First-principles data

## tetragonal Cu₂HgI₄ [P4̄2m]
HSE06+D3 results
total spin moment: 0.00 μB/formula unit

## CaPd3 [P-4m2]
r²SCAN results
magnetic moment: 0.00 μB/formula unit